Compound & Space group & System & Method & Peak thermoelectric power factor per relaxation time at 600 K for a thermopower magnitude of 100 μV/K or more [×10¹⁰ W/(m K² s)] \\
\hline
β-CuI & P$\bar{3}$m1 & p-type transport & HSE06 + SOC & 11 \\